Simulation summary

At the PBEsol+DMFT level, Ag3 Te4 V1 (P4̄3m) shows a highest long-lived on-site d-electron moment in the paramagnetic (PM) phase of 0.200 Bohr magnetons and a largest instantaneous d-shell moment m_inst of 1.827 Bohr magnetons.
At the PBEsol+DMFT level, the (110) face of Co1 Rh1 (P4mm) (3.7 Å film) shows a highest long-lived on-site d-electron moment in the paramagnetic (PM) phase of 1.450 Bohr magnetons, a largest instantaneous d-shell moment m_inst of 1.867 Bohr magnetons and a quasiparticle mass renormalization of 3.569.
At the PBEsol+DMFT level, Cr1 Pd14 V1 (P4/mmm) shows a highest long-lived on-site d-electron moment in the paramagnetic (PM) phase of 4.149 Bohr magnetons and a largest instantaneous d-shell moment m_inst of 4.266 Bohr magnetons.
At the PBEsol+DMFT level, CrCu3TeSe3 (R3m) shows a highest long-lived on-site d-electron moment in the paramagnetic (PM) phase of 1.476 Bohr magnetons, a largest instantaneous d-shell moment m_inst of 2.416 Bohr magnetons and a quasiparticle mass renormalization of 2.408.
According to PBEsol+DMFT, a neutral Co vacancy in Fe2CoGe (P4/mmm) (32-atom cell) has a highest long-lived on-site d-electron moment in the paramagnetic (PM) phase of 1.737 Bohr magnetons and a largest instantaneous d-shell moment m_inst of 2.284 Bohr magnetons.
According to PBEsol+DMFT, γ-MoC (P-6m2) has a highest long-lived on-site d-electron moment in the paramagnetic (PM) phase of 0.000 Bohr magnetons, a largest instantaneous d-shell moment m_inst of 1.703 Bohr magnetons and a quasiparticle mass renormalization of 1.062.
According to PBEsol+DMFT, a neutral S vacancy (site 2 of 8) in WMo2VS8 (P3m1) (36-atom cell) has a highest long-lived on-site d-electron moment in the paramagnetic (PM) phase of 0.679 Bohr magnetons and a largest instantaneous d-shell moment m_inst of 1.876 Bohr magnetons.
At the PBEsol+DMFT level, Ag5NiSn2 (R3m) shows a highest long-lived on-site d-electron moment in the paramagnetic (PM) phase of 0.088 Bohr magnetons, a largest instantaneous d-shell moment m_inst of 0.934 Bohr magnetons and a quasiparticle mass renormalization of 1.187.
According to PBEsol+DMFT, Ir1 O4 V1 (Cmmm) has a highest long-lived on-site d-electron moment in the paramagnetic (PM) phase of 1.692 Bohr magnetons, a largest instantaneous d-shell moment m_inst of 2.176 Bohr magnetons and a quasiparticle mass renormalization of 1.432.
According to PBEsol+DMFT, F6 Mg1 Mn1 Rb2 (Fm3̄m) has a highest long-lived on-site d-electron moment in the paramagnetic (PM) phase of 4.918 Bohr magnetons and a largest instantaneous d-shell moment m_inst of 4.926 Bohr magnetons.
According to PBEsol+DMFT, Hf2 Mg1 Ni9 (P4/mmm) (+1.6% biaxial strain in the (001) plane) has a highest long-lived on-site d-electron moment in the paramagnetic (PM) phase of 0.313 Bohr magnetons, a largest instantaneous d-shell moment m_inst of 1.014 Bohr magnetons and a quasiparticle mass renormalization of 1.661.
According to PBEsol+DMFT, neutral Li at an interstitial site in Br6 Hf1 V1 (P3̄1m) (24-atom cell) has a highest long-lived on-site d-electron moment in the paramagnetic (PM) phase of 2.745 Bohr magnetons and a largest instantaneous d-shell moment m_inst of 2.900 Bohr magnetons.
At the PBEsol+DMFT level, Ba1 Rh1 Si1 (P2₁3) shows a highest long-lived on-site d-electron moment in the paramagnetic (PM) phase of 0.032 Bohr magnetons, a largest instantaneous d-shell moment m_inst of 1.061 Bohr magnetons and a quasiparticle mass renormalization of 1.035.
According to PBEsol+DMFT, Fe on the Cu site (site 1 of 5) in Co3 Cu5 Ni2 (P3m1) (20% Fe) has a highest long-lived on-site d-electron moment in the paramagnetic (PM) phase of 2.042 Bohr magnetons and a largest instantaneous d-shell moment m_inst of 2.470 Bohr magnetons.
At the PBEsol+DMFT level, a neutral native Cr interstitial in Cr1 F6 Mg1 (P312) (24-atom cell) shows a highest long-lived on-site d-electron moment in the paramagnetic (PM) phase of 2.940 Bohr magnetons and a largest instantaneous d-shell moment m_inst of 3.019 Bohr magnetons.
According to PBEsol+DMFT, CV2 (Pbcn) (at 10 GPa) has a highest long-lived on-site d-electron moment in the paramagnetic (PM) phase of 0.090 Bohr magnetons, a largest instantaneous d-shell moment m_inst of 1.784 Bohr magnetons and a quasiparticle mass renormalization of 1.212.
According to PBEsol+DMFT, a neutral O monovacancy in Fe1 Ni1 O6 Sr2 (Fm3̄m) (40-atom cell) has a highest long-lived on-site d-electron moment in the paramagnetic (PM) phase of 3.285 Bohr magnetons and a largest instantaneous d-shell moment m_inst of 3.509 Bohr magnetons.
According to PBEsol+DMFT, the (110) face of Al2 B2 Fe3 (Cmmm) (5.7 Å film) has a highest long-lived on-site d-electron moment in the paramagnetic (PM) phase of 1.504 Bohr magnetons, a largest instantaneous d-shell moment m_inst of 2.165 Bohr magnetons and a quasiparticle mass renormalization of 2.651.
At the PBEsol+DMFT level, Mn on the Mo site in α-molybdenum trioxide (12.5% Mn) shows a highest long-lived on-site d-electron moment in the paramagnetic (PM) phase of 0.983 Bohr magnetons and a largest instantaneous d-shell moment m_inst of 1.933 Bohr magnetons.
According to PBEsol+DMFT, Ca2 Co3 Fe1 P2 Si2 (C2) has a highest long-lived on-site d-electron moment in the paramagnetic (PM) phase of 0.173 Bohr magnetons, a largest instantaneous d-shell moment m_inst of 1.670 Bohr magnetons and a quasiparticle mass renormalization of 1.283.
At the PBEsol+DMFT level, infinite-layer nickelate GdNiO₂ (at 8 GPa) shows a highest long-lived on-site d-electron moment in the paramagnetic (PM) phase of 0.681 Bohr magnetons, a largest instantaneous d-shell moment m_inst of 1.073 Bohr magnetons and a quasiparticle mass renormalization of 7.280.
At the PBEsol+DMFT level, CoGa2 (I4/mmm) shows a highest long-lived on-site d-electron moment in the paramagnetic (PM) phase of 0.173 Bohr magnetons, a largest instantaneous d-shell moment m_inst of 1.378 Bohr magnetons and a quasiparticle mass renormalization of 1.310.
According to PBEsol+DMFT, Ag2 Cu1 Fe1 O8 Sb2 (P4̄) has a highest long-lived on-site d-electron moment in the paramagnetic (PM) phase of 3.780 Bohr magnetons and a largest instantaneous d-shell moment m_inst of 3.820 Bohr magnetons.
At the PBEsol+DMFT level, F4 Mn1 Zn1 (C2/c) shows a highest long-lived on-site d-electron moment in the paramagnetic (PM) phase of 4.925 Bohr magnetons and a largest instantaneous d-shell moment m_inst of 4.933 Bohr magnetons.
According to PBEsol+DMFT, the (112̄0) face of Ga2 Ni1 Rh3 (P3̄m1) (6.3 Å film) has a highest long-lived on-site d-electron moment in the paramagnetic (PM) phase of 0.739 Bohr magnetons and a largest instantaneous d-shell moment m_inst of 1.196 Bohr magnetons.
At the PBEsol+DMFT level, Cu2 Ir1 Te6 (P3̄1m) shows a highest long-lived on-site d-electron moment in the paramagnetic (PM) phase of 0.003 Bohr magnetons, a largest instantaneous d-shell moment m_inst of 0.383 Bohr magnetons and a quasiparticle mass renormalization of 1.001.
According to PBEsol+DMFT, a sheet of CoSe (two layers, parallel, Se over Se) has a highest long-lived on-site d-electron moment in the paramagnetic (PM) phase of 0.327 Bohr magnetons, a largest instantaneous d-shell moment m_inst of 1.522 Bohr magnetons and a quasiparticle mass renormalization of 1.601.
At the PBEsol+DMFT level, Ta5Ru (Cmmm) shows a highest long-lived on-site d-electron moment in the paramagnetic (PM) phase of 0.002 Bohr magnetons, a largest instantaneous d-shell moment m_inst of 1.514 Bohr magnetons and a quasiparticle mass renormalization of 1.013.
According to PBEsol+DMFT, Co2 Cu1 Ru1 (P4/mmm) has a highest long-lived on-site d-electron moment in the paramagnetic (PM) phase of 0.814 Bohr magnetons and a largest instantaneous d-shell moment m_inst of 1.647 Bohr magnetons.
According to PBEsol+DMFT, ordered Sc₂MnFeSi₁.₅Ge₀.₅ (Pm) (+3% biaxial strain in the (010) plane) has a highest long-lived on-site d-electron moment in the paramagnetic (PM) phase of 2.918 Bohr magnetons and a largest instantaneous d-shell moment m_inst of 3.245 Bohr magnetons.
At the PBEsol+DMFT level, Si4 Ta1 V2 W4 Zr1 (Amm2) shows a highest long-lived on-site d-electron moment in the paramagnetic (PM) phase of 0.556 Bohr magnetons, a largest instantaneous d-shell moment m_inst of 1.967 Bohr magnetons and a quasiparticle mass renormalization of 1.209.
At the PBEsol+DMFT level, Fe on the Cd site in α-cadmium diphosphide (1 in 8) shows a highest long-lived on-site d-electron moment in the paramagnetic (PM) phase of 3.802 Bohr magnetons and a largest instantaneous d-shell moment m_inst of 3.846 Bohr magnetons.